First-principles data

Formula & Space group & Method & Result \\
\hline
Dy$_4$Se$_7$ & P$\bar{4}$m2 & r²SCAN & volume of the unit cell 263.8 Å³; number of formula units Z 1; volume per atom 23.98 Å³ \\
VPd$_4$Au$_3$ & Fmmm & PET-OMat-S (machine-learned potential) & unit cell volume 512.2 Å³; number of formula units Z 4; volume per atom 16.01 Å³ \\
tetragonal ZrO$_2$ & - & GGA-PBE & unit-cell volume (6 atoms) 69.28 Å³; volume per atom 11.55 Å³ \\
Dy$_2$PdGeO$_6$ & P$\bar{1}$ & r²SCAN & volume of the conventional unit cell (Z = 2) 264.0 Å³ \\
SnO & Pmn2$_1$ & rev-vdW-DF2 & conventional cell volume 76.11 Å³; number of formula units Z 2; volume per atom 19.03 Å³ \\
In$_3$Se & Imm2 & PET-OMAD-S (machine-learned potential) & volume of the conventional unit cell 207.1 Å³; number of atoms in the cell 8 \\
VNbW$_2$C$_2$ & Pm & r2SCAN+rVV10 & volume of the unit cell (Z = 1) 74.20 Å³ \\
RhCu7 & Fm-3m & PET-MAD-S 1.6 (machine-learned potential) & unit-cell volume (32 atoms) 379.8 Å³ \\
CaPbMo2O8 & I-4 & GGA-PBEsol & unit cell volume (Z = 2) 330.6 Å³ \\
Ca5Ir9Si4 & R-3m & r²SCAN & unit cell volume (hexagonal axes) 912.6 Å³; number of atoms in the cell 54 \\
MgHg2Te3 & Cc & r2SCAN+rVV10 & unit-cell volume (Z = 4) 822.2 Å³; volume per atom 34.26 Å³ \\
Ta$_2$Nb$_3$Pt & Cmmm & MACE-MPA-0 (machine-learned potential) & cell volume V (Z = 2) 213.6 Å³ \\
RhPt$_2$Al$_4$ & R$\bar{3}$m & r²SCAN & volume of the unit cell (hexagonal axes) 316.9 Å³; number of atoms in the cell 21; volume per atom 15.09 Å³ \\
InAlAsSb & Pm & WC & unit-cell volume 231.9 Å³; number of formula units Z 2; volume per atom 28.98 Å³ \\
SrMg$_3$Ga & P2$_1$/m & r²SCAN & cell volume V (10 atoms) 263.4 Å³ \\
K$_2$Co$_2$O$_5$ & C2/c & r2SCAN+U & cell volume (36 atoms) 563.0 Å³ \\
KY(TeO3)2 & Pnma & GGA-PBE & cell volume V (40 atoms) 751.6 Å³ \\
Li$_7$Nd$_2$Te$_6$ & R3m & r²SCAN & conventional cell volume (hexagonal axes, Z = 3) 1219 Å³ \\
anti-NiAs-type RhB & - & LDA & cell volume V 39.25 Å³; number of formula units Z 2; volume per atom 9.814 Å³ \\
Mg$_4$Te$_3$Se & Pmm2 & optB88-vdW & cell volume 258.1 Å³; number of formula units Z 1 \\
HfNi$_6$Ga & P4/mmm & r²SCAN & unit cell volume 94.46 Å³; number of atoms in the cell 8 \\
orthorhombic ZnGeN$_2$ & Pna2$_1$ & r²SCAN & volume of the unit cell (Z = 4) 181.5 Å³ \\
ScInSe$_3$ & I$\bar{4}$m2 & PET-OMAD-S (machine-learned potential) & unit cell volume 257.9 Å³; number of formula units Z 2 \\
Hg$_2$SnSiBi$_4$ & I$\bar{4}$ & HSE & unit cell volume 575.7 Å³; number of formula units Z 2 \\